Zn3MoN4 [Pmn21], start: r²SCAN, carriers: holes; G0W0@r2SCAN, with spin-orbit coupling where it matters, at 300 K; p-type DOS effective mass md* at the G₀W₀ level: 1.40 m_0
Ca2Ni6SiC [R-3m, no. 166]; DFT-r2SCAN; shear elastic modulus: 55.1 GPa; Young's modulus (Y): 146 GPa; ν: 0.32; calculated density: 5.77 g cm⁻³; bulk modulus −V(∂P/∂V): 138 GPa; universal anisotropy: 0.52
Fe8Co2Si [C2/m]; r2SCAN+SOC; anisotropy constant K: 0.88 MJ/m³; magneto-crystalline anisotropy energy E_MCA: 0.069 meV per magnetic atom; anisotropy field: 0.98 T; hardness parameter κ: 0.47; theoretical (BH)_max: 992 kJ/m³; spin magnetization: 2.25 T
CaVP4O12 [C2/c, no. 15]; r2SCAN+U; lattice vibrational free energy at 50 K: 97 meV per atom; lattice vibrational free energy at 100 K: 95 meV per atom; lattice vibrational free energy at 200 K: 88 meV per atom; lattice vibrational free energy at 298 K: 74 meV per atom; lattice vibrational free energy at 600 K: 2 meV per atom; lattice vibrational free energy at 1000 K: -144 meV per atom